[r²SCAN, quasi-harmonic to first order, at constant pressure, with the electrons' part, if any] rock-salt YSb (Fm-3m): heat capacity at constant pressure at 300 K by r2SCAN = 49.2 J/(mol K)
[DFT (r2SCAN)] NiRh2Ir3 (C2/c): energy above hull = 38 meV/atom, cohesive energy = 6.14 eV/atom, states at Fermi level = 1.16 per eV per atom, unenhanced Sommerfeld coefficient = 16.38 mJ/(mol K²), density = 17.17 g/cm³, formation energy with spin-orbit coupling = 0.000 eV/atom
[r²SCAN, quasi-harmonic to first order, at constant pressure, with the electrons' part, if any] CaCu2Si (P63/mmc): heat capacity at constant pressure at 300 K by r2SCAN = 95.2 J/(mol K)
[DFT (r2SCAN)] Mn11Pd21 (No. 123): energy above hull = 22 meV/atom, cohesive energy = 4.24 eV/atom, states at Fermi level = 0.45 per eV per atom, unenhanced Sommerfeld coefficient = 33.9 mJ/(mol K²), density = 9.92 g/cm³
[DFT (r2SCAN)] CaPPt (No. 194): lowest optical phonon at the zone centre (negative if imaginary) = 58.15 cm⁻¹, mean linear thermal expansion coefficient at 300 K = 10.74 10⁻⁶/K, mean Grüneisen parameter at 300 K = 1.522, heat capacity at constant pressure at 300 K = 71.40 J/(mol K), entropy at 298.15 K = 103.74 J/(mol K)
[DFT (r2SCAN)] AlCa2Zn (No. 38): energy above hull = 43 meV/atom, cohesive energy = 2.55 eV/atom, states at Fermi level = 0.58 per eV per atom, unenhanced Sommerfeld coefficient = 5.44 mJ/(mol K²), density = 2.68 g/cm³
[DFT (r2SCAN)] Rh3Si (No. 62): energy above hull = 33 meV/atom, cohesive energy = 5.78 eV/atom, states at Fermi level = 0.53 per eV per atom, unenhanced Sommerfeld coefficient = 4.96 mJ/(mol K²), density = 10.48 g/cm³
[DFT (r2SCAN)] Gadox (gadolinium oxysulfide) (Gd2O2S): vibrational entropy (50 K) = 9.0 J/(mol K), vibrational entropy (100 K) = 34.5 J/(mol K), vibrational entropy (200 K) = 85.0 J/(mol K), vibrational entropy (298 K) = 125.0 J/(mol K), vibrational entropy (600 K) = 205.5 J/(mol K), vibrational entropy (1000 K) = 267.5 J/(mol K)